DFT results

r2SCAN predicts that Pt6Ni4LaSr (P6/mmm) has a net moment per formula unit of 0.13 μB. r2SCAN+rVV10 predicts that Co4Fe2MnTaAs4 (Pm) (remark: another spin order may be lower) has a net magnetic moment of 11.91 μB per formula unit.